DFT results

| Compound | Space group | Theory | Result |
|---|---|---|---|
| Nb₂Ti₂C₃ | C2/m | PET-OMat-S (machine-learned potential) | cell volume 170.0 Å³; number of atoms in the cell 14 |
| InZn₂CuO₄ | P-3m1 | r²SCAN | cell volume V 101.4 Å³; number of atoms in the cell 8 |